Simulation summary

Y2CI2 in P-3m1; r2SCAN+rVV10; atomic volume 27.0 Å³/atom
Ag2TcF6 in P42/mnm; r2SCAN; atomic volume 15.9 Å³/atom
Ti4SnSb in P-3m1, m/n superlattice, m = 2, n = 2; r2SCAN; atomic volume 18.2 Å³/atom
Li2HPS4 in P1; HSE06; atomic volume 19.1 Å³/atom
Ba2RuPtP in P4/nmm; r2SCAN+rVV10; atomic volume 27.1 Å³/atom
Mo8C3P in P422; PET-OMat-S (machine-learned potential); atomic volume 12.4 Å³/atom
VAu4 in I4/m; HSE06 (remark: not the ground state); atomic volume 17.0 Å³/atom
SrLi2SiTe4 in I-42m, +0.8% equibiaxial strain in (001); PBEsol+D3(BJ); atomic volume 27.4 Å³/atom